First-principles data

According to hybrid DFT (HSE06), Zr$_2$NbCo$_6$Sn$_3$ (space group Immm) has a volume of the conventional unit cell of 365.5 Å³ and a number of formula units Z of 2.